Task: estimate the r2SCAN+rVV10 result for a neutral Cu vacancy in LaCuTe2 (P21/c).
Answer: vacancy-induced change in total magnetic moment 0.00 μB